When monoclinic SnV2O6 (space group C2/m) is calculated with r2SCAN, the average Bader volume per Sn atom is 10.8 Å^3, the average Bader volume per V atom is 6.9 Å^3 and the average Bader volume per O atom is 12.6 Å^3.

When the Ti 2p XPS peak of cubic Ti8CN7 (space group Fm-3m) (reference: titanium, in space group 194) is calculated with r2SCAN, the E_B referred to the Fermi level is 454.72 eV, the shift in binding energy is 0.92 eV, the initial-state shift is 0.98 eV and the screening contribution to the core-level shift is -0.06 eV.

When a neutral Zr vacancy in Hf2Zr2SnSe10 (space group P-3m1) (45-atom cell) is calculated with r²SCAN-L (remark: doubtful: the moment doesn't fit the electron count, so bands are partly filled on this k-mesh), the total spin magnetic moment of the cell is 2.224 Bohr magnetons and the highest spin moment of any atom is 0.246 Bohr magnetons.

We ran r²SCAN+rVV10 on monoclinic KSc5Se8 (space group C2/m) and found that its ΔE_hull is 5 meV atom⁻¹, its atomization energy per atom is 5.06 eV atom⁻¹ and its ρ is 4.22 g/cm^3.

When monoclinic K2ScPaSe4 (space group P2/m) is calculated with r²SCAN+rVV10, the average Bader volume per K atom is 20.9 Å^3, the average Bader volume per Sc atom is 11.6 Å^3, the average Bader volume per Pa atom is 22.1 Å^3 and the average Bader volume per Se atom is 35.9 Å^3.

We ran r2SCAN on monoclinic NaV2Br8 (space group C2/m) and found that its ⟨μ_spin(V)⟩ including induced moments is 1.5 Bohr magnetons.

When orthorhombic Ta5Ge (space group Cmmm) is calculated with r2SCAN, the average Bader volume per Ta atom is 17.2 Å^3 and the average Bader volume per Ge atom is 18.8 Å^3.

We ran r2SCAN on tetragonal ordered Hf0.5Ti0.5Au (space group P4mm) (at 5 GPa) and found that its calculated band gap is 0.00 eV.

We ran r2SCAN on monoclinic neodymium orthoantimonate (space group P21/c) and found that its mean atoms-in-molecules (AIM) charge on Nd is 2.27 e, its mean atoms-in-molecules (AIM) charge on Sb is 3.08 e and its mean atoms-in-molecules (AIM) charge on O is -1.34 e.

When BaAu2GaGe (space group I-4m2) is calculated with r2SCAN, the L* value is 81, the color coordinate a* is 4, the CIE 1976 b* coordinate is -5 and the C* is 6.

We ran r²SCAN+rVV10 on a film of MoB (001) on AlP (110) and found that its shortest interfacial contact distance is 1.99 Å and its dipole-induced potential shift at the interface is 0.28 eV.

When Rb3UPu2Se6 (space group C2/m) is calculated with r²SCAN+rVV10, the net magnetic moment μ is 1.08 μB/atom.

When LiSr3As2H (space group Pnma) (at 600 K) is calculated with r2SCAN, the heat-carrier mean free path (median) is 10 nm, the median group speed of heat-conducting phonon modes is 2.3 km/s and the median relaxation time of heat-carrying phonons is 4.0 ps.

When rhombohedral CsBiTe2 (space group R3m) is calculated with PBEsol, the lowest zone-centre optic mode frequency (negative when imaginary) is 46.13 cm-1.

We ran HSE06 on a (101)-oriented film of Sr2Ag2In (thickness ≈ 9 Å, indices referred to the ordered cell) and found that its WF is 2.67 eV.

When monoclinic Rb3CeAc2O6 (space group C2/m) is calculated with r²SCAN+U, the net magnetic moment μ is 0.08 μB/atom.